At the HSE06 with independent particles level, CuV₂O₆ (space group P-1) shows an Abbe number from the HSE06 band structure of 19.4, an ion-clamped IPA dielectric constant computed on HSE06 bands of 4.24 and an α at 193 nm based on the HSE06 electronic structure of 65.61 per μm.